| Compound | Space group | Functional | Remark | Result |
|---|---|---|---|---|
| In1 Ir2 U2 | P4/mbm | DFT-HSE06 | other calculations of this phase find no net moment | magnetic moment 4.11 μB/formula unit |
| As4 Be2 Si1 Sn1 | I-4 | DFT-r2SCAN | - | magnetic moment 0.00 μB/formula unit |
| Co1 Cr3 Ta2 | R-3m | DFT-HSE06 | doubtful | magnetic moment 4.45 μB/formula unit |
| Fe1 O2 S2 Ta1 | P2/m | LDA+U | - | total magnetic moment per formula unit 0.00 μB |
| Ag1 Ba1 Cu1 O5 Y1 | P4mm | SCAN | another spin order may be lower | magnetic moment per formula unit 0.83 μB |
| Au1 Co7 Mo8 O48 Sr16 | P-1 | r2SCAN+U | the magnetic order is undecided | total magnetic moment 8.0 μB per formula unit |
| O5 Ru1 V1 | C2/c | r2SCAN+rVV10 | - | net magnetic moment 0.00 μB per formula unit |
| alpha-FeSO4 | Cmcm | HSE03 | other calculations of this phase find no net moment | total magnetic moment 4.00 μB per formula unit |